First-principles data

Crystal	Symmetry	Case	Theory	Remark	Result
monoclinic LaTaO$_{4}$	-	-	HSE06	-	calculated energy gap 5.06 eV
FeRh$_{3}$Al$_{4}$ intermetallic	Im$\bar{3}$m, #229	-	r2SCAN	-	D$_{calc}$ 7.67 g/cm^3; decomposition energy (negative if stable) 25 meV atom⁻¹; cohesive energy of the solid 5.33 eV per atom; DOS(E$_{F}$) 0.23 per eV per atom
YPt$_{5}$Sb (yttrium platinum antimonide)	P4/mmm, #123	-	PBEsol + SOC	-	Tc with μ* = 0.10 0.00 K; Tc with μ* = 0.16 0.00 K
hexagonal BaZrSe$_{3}$	P6$_{3}$/mmc, #194	-	r²SCAN+rVV10, from the Fermi surface	-	⟨ω$_{p}$⟩ 0.39 eV
MgInCl$_{3}$ (magnesium indium chloride)	Pm$\bar{3}$m, #221	-	DD-r²SCANH	-	calculated largest E$_{g}$ near the Fermi energy 5.341 eV; calculated ε(lowest unoccupied) − ε(highest occupied) 5.341 eV
Cu3MnV4O14	P1	-	HSE06	-	max abs(m) in Mn atomic spheres 4.03 Bohr magnetons; max abs(m) in Cu atomic spheres 0.76 Bohr magnetons
Ba2MgAu7	P-4m2	-	r2SCAN	-	maximum ρλ over the transport axes 18.7 ×10⁻¹⁶ Ω m²
Ba$_{3}$ZnN$_{2}$O	P4/mmm, #123	-	HSE06	-	calculated largest E$_{g}$ near the Fermi energy 1.310 eV; calculated ε(lowest unoccupied) − ε(highest occupied) 1.310 eV
AgMnSnSe$_{4}$ (silver manganese tin selenide)	Imma, #74	at a temperature of 300 K	r2SCAN	metallic, and in good metals electrons carry most of the heat; the lattice part leaves out scattering by electrons, so may be too high	intragrain lattice thermal conductivity along a for a grain size of 100 nm 0.98 W m-1 K-1; intragrain lattice thermal conductivity along b for a grain size of 100 nm 1.4 W m-1 K-1; κ$_{L}$ ∥ c (within one 100 nm grain) 1.0 W m-1 K-1
TiPd2Ag4	C2/m	-0.5% uniaxial strain along [010]	r2SCAN	-	average volume per atom 16.3 Å^3/atom
LiTlS (lithium thallium sulfide)	P4/nmm, #129	Mg dopant on a Li site ($\mathrm{Mg_{Li}}$)	DD-RSH-CAM	-	transition level ε(+1/0) measured from the VBM 1.73 eV; donor ionization energy (+1/0) 0.00 eV
RbPrHgTe$_{3}$ (rubidium praseodymium mercury telluride)	Cmcm, #63	-	r²SCAN+rVV10 shifted to the HSE06 gap	-	n(0) 2.73; optical dielectric constant 7.45; index of refraction n for 589 nm light 3.25; birefringence Δn at long wavelengths 0.189; 589 nm birefringence 0.395; lowest photon energy with direct absorption coefficient α$_{dir}$ ≥ 1 μm⁻¹ 1.82 eV
AgCuZnSnTe$_{4}$	I$\bar{4}$, #82	Al dopant on a Sn site ($\mathrm{Al_{Sn}}$)	HSE06	-	acceptor ionization energy (0/−1) 0.06 eV; transition level ε(0/−1) measured down from the CBM 0.38 eV
Cu$_{2}$PdAsSe$_{4}$	I$\bar{4}$, #82	-	r2SCAN	-	K$_{0}$ 69 GPa
Ge$_{2}$Sb$_{2}$Se$_{5}$	P$\bar{3}$m1, #164	-	r²SCAN+D4	-	average volume per atom 25.0 Å^3/atom
CuZn$_{2}$GaSe$_{4}$ (copper zinc gallium selenide)	R3m, #160	-	r2SCAN	-	bare Drude plasma energy 1.58 eV; smallest principal value of unscreened ħω_p 0.87 eV; lowest plasmon frequency 17.10 eV; solar energy absorption of an opaque layer 75 %; luminous transmittance of a 10 nm thick film 73 %; hyperbolic bandwidth 0.15 eV